DFT results

[PBEsol] Cu3InGa2O6 [C2/m]: volume of the conventional unit cell (Z = 2) = 283.1 Å³, volume per atom = 11.80 Å³
[PET-OMat-S (machine-learned potential)] BaZrSe3 [P63/mmc]: volume of the conventional unit cell (10 atoms) = 290.3 Å³
[PBEsol] Hg5Te3S2 [I4/mmm]: volume of the conventional unit cell = 496.0 Å³, number of formula units Z = 2, volume per atom = 24.80 Å³
[r²SCAN] RhRuAl2 [Fm-3m]: volume of the conventional unit cell = 210.8 Å³, number of atoms in the cell = 16